Crystal, Symmetry, System, Method, Median mean free path Λ of thermal energy carriers [nm], Median speed of heat-carrying phonons [km s⁻¹], Median relaxation time of heat-carrying phonons [ps]
stibioclaudetite (SbAsO3), P21/c, at 300 K, r²SCAN+rVV10, 15, 1.7, 8.9
τ-MnAl, -, T = 600 K, r²SCAN, 9.4, 3.4, 2.9
AuSbO3, C2/m, T = 600 K, r²SCAN, 24, 2.4, 11
MgInCr4Se8, F-43m, T = 600 K, r²SCAN, 40, 2.3, 15
GaAs, P42/mnm, T = 600 K, r²SCAN+rVV10, 45, 2.5, 16
ordered MgSe0.5S0.5, P3m1, T = 300 K, r²SCAN, 78, 2.5, 31
WSe2, P-6m2, at 300 K, r²SCAN+rVV10, 160, 2.6, 51
β-CdUO4, -, T = 300 K, r²SCAN, 29, 2.7, 11
NiP2O7, P21, T = 300 K, r²SCAN+U, 18, 3.3, 4.8
RuB2, Pmmn, at 300 K, r²SCAN, 76, 3.8, 20
Ba2Mn(BO3)2, R-3m, at 300 K, r²SCAN+U, 2.2, 2.1, 0.85
Ba2ScRuO6, Fm-3m, T = 600 K, r²SCAN, 30, 3.2, 8.7
Pb2O3, P21/c, T = 300 K, r²SCAN, 18, 1.6, 11
CoCrS2, P-4m2, T = 600 K, r²SCAN+rVV10, 48, 3.5, 16
chalcopyrite MgSiAs2, I-42d, T = 300 K, r²SCAN, 240, 2.8, 71
Nowotny–Juza LiZnAs, -, T = 300 K, r²SCAN, 25, 2.5, 9.4
RbPSe2S, Immm, at 300 K, r²SCAN+rVV10, 3.5, 1.5, 2.6
Rb2Pt3S4, Fmmm, T = 300 K, r²SCAN+rVV10, 12, 1.5, 8.3
V2SiO4, Pnma, at 600 K, r²SCAN+U, 33, 3.9, 7.7
Ba2H3I, P-3m1, T = 300 K, r²SCAN, 12, 1.7, 7.6
MgMnO3, Pnma, T = 600 K, r²SCAN+U, 11, 4.6, 2.0
Cs2LiMnO4, Cmc21, T = 300 K, r²SCAN+U, 11, 1.6, 6.0
YB12, Fm-3m, at 600 K, r²SCAN, 13, 6.1, 1.9
eta-carbide Nb3Cr3C, -, T = 300 K, r²SCAN, 120, 3.7, 27
ordered Ba0.5Sr0.5F2, P4/mmm, T = 300 K, r²SCAN, 34, 2.4, 10
Ir2Si, Pnma, at 600 K, r²SCAN, 7.3, 2.0, 4.4
TlNdMo2O8, P4/nnc, T = 300 K, r²SCAN, 2.9, 1.5, 1.8
ordered Mg0.5Cd0.5Te0.75Se0.25, C2, T = 300 K, r²SCAN+rVV10, 130, 1.8, 67
YInTeO6, P-31c, T = 300 K, r²SCAN, 65, 3.0, 16
double perovskite Ca2MgTeO6, -, T = 600 K, r²SCAN, 16, 3.8, 3.8
Tb3Au3Sb4, I-43d, T = 300 K, r²SCAN, 42, 1.8, 26
Sc6SeO12, R-3, T = 600 K, r²SCAN, 15, 4.6, 3.0